DFT results

- gallium phosphate (Pmc2_1): MACE-MPA-0 (machine-learned potential) conventional cell volume (Z = 2) 113.6 Å³
- ZnIn2GeN4 (I-42m): r2SCAN+rVV10 conventional cell volume 212.5 Å³, number of atoms in the cell 16
- MgCdGe2As4 (I-4): r2SCAN+rVV10 conventional cell volume 394.4 Å³, number of atoms in the cell 16, volume per atom 24.65 Å³
- CsCaSb (P4/nmm): HSE06+D3 conventional cell volume (Z = 2) 242.6 Å³, volume per atom 40.43 Å³
- Ga2NP (P3m1): GGA-PBEsol conventional cell volume (Z = 1) 62.13 Å³
- Rb2InScS4 (P-3m1): SCAN+rVV10 conventional cell volume (Z = 1) 195.5 Å³, volume per atom 24.44 Å³
- SrCd2O3 (Cmmm): r²SCAN conventional cell volume 193.7 Å³, number of atoms in the cell 12
- In2YSi2 (I4/mmm): PET-MAD-S 1.6 (machine-learned potential) conventional cell volume 223.5 Å³, number of formula units Z 2